Calculated properties

According to r2SCAN+rVV10, BiCdI [P21/m] has a number of 5p electrons per iodine atom in filled states of 5.6 and a normalized first moment of the occupied I 5p projected density of states about the VBM of -3.39 eV.
According to r²SCAN, Cs2TcH9 [P-62m] has a number of 5p electrons per cesium atom in filled states of 6.0, a normalized first moment of the occupied Cs 5p projected density of states about the VBM of -6.48 eV, a number of 4d electrons per technetium atom in filled states of 6.2, a normalized first moment of the occupied Tc 4d projected density of states about the VBM of -1.18 eV, a number of 1s electrons per hydrogen atom in filled states of 1.2 and a normalized first moment of the occupied H 1s projected density of states about the VBM of -1.10 eV.
According to r²SCAN, Sc3Ni8Sb [R3m] has a number of 5p electrons per antimony atom in filled states of 3.7 and a band center ε_5p − EF of occupied Sb states of -4.64 eV.
According to r2SCAN+rVV10, C14H19NO4S [P21] has a number of 2p electrons per nitrogen atom in filled states of 3.7, a normalized first moment of the occupied N 2p projected density of states about the VBM of -5.50 eV, a number of 3p electrons per sulfur atom in filled states of 4.0 and a normalized first moment of the occupied S 3p projected density of states about the VBM of -1.90 eV.
According to r²SCAN, GaCrSe3 [Pnma] has a number of 4s electrons per gallium atom in filled states of 1.0, a normalized first moment of the occupied Ga 4s projected density of states about the VBM of -7.21 eV, a number of 4p electrons per gallium atom in filled states of 1.7, a number of 3d electrons per chromium atom in filled states of 4.7, a normalized first moment of the occupied Cr 3d projected density of states about the VBM of -1.90 eV and a number of 4p electrons per selenium atom in filled states of 4.5.
At the r²SCAN level, ScZn2Ge [P4/mmm] shows a number of 4p electrons per germanium atom in filled states of 3.5 and a band center ε_4p − EF of occupied Ge states of -3.32 eV.
According to r2SCAN+U, trinickel tellurate [R3] has a number of 2p electrons per oxygen atom in filled states of 5.1 and a normalized first moment of the occupied O 2p projected density of states about the VBM of -3.24 eV.
According to r2SCAN+U, BiFe2OsO8 [Cmmm] has a number of 5d electrons per osmium atom in filled states of 5.2, a band center ε_5d − EF of occupied Os states of -4.91 eV, a number of 2p electrons per oxygen atom in filled states of 5.0 and a band center ε_2p − EF of occupied O states of -4.18 eV.
According to r²SCAN, AmZnSbO [P4/nmm] has a number of 6d electrons per americium atom in filled states of 1.4, a band center ε_6d − EF of occupied Am states of -4.45 eV, a number of 5f electrons per americium atom in filled states of 6.4, a band center ε_5f − EF of occupied Am states of -0.85 eV, a number of 3d electrons per zinc atom in filled states of 10 and a band center ε_3d − EF of occupied Zn states of -7.68 eV.
According to r²SCAN, La2CuAu [P2_1/m] has a number of 5d electrons per lanthanum atom in filled states of 2.3, a band center ε_5d − EF of occupied La states of -1.89 eV, a number of 4f electrons per lanthanum atom in filled states of 0.2, a band center ε_4f − EF of occupied La states of -1.83 eV, a number of 3d electrons per copper atom in filled states of 9.7 and a band center ε_3d − EF of occupied Cu states of -3.08 eV.
At the r2SCAN+rVV10 level, Ba2GaSbN [P2_1/m] shows a number of 5s electrons per antimony atom in filled states of 1.6, a band center ε_5s − EF of occupied Sb states of -9.57 eV, a number of 5p electrons per antimony atom in filled states of 4.0, a band center ε_5p − EF of occupied Sb states of -2.64 eV, a number of 2p electrons per nitrogen atom in filled states of 4.5 and a band center ε_2p − EF of occupied N states of -2.57 eV.
At the r²SCAN level, ZrPdGa2 [Cmcm] shows a number of 4d electrons per zirconium atom in filled states of 3.0, a band center ε_4d − EF of occupied Zr states of -2.43 eV, a number of 4d electrons per palladium atom in filled states of 9.2, a band center ε_4d − EF of occupied Pd states of -4.16 eV, a number of 4s electrons per gallium atom in filled states of 1.0 and a band center ε_4s − EF of occupied Ga states of -7.46 eV.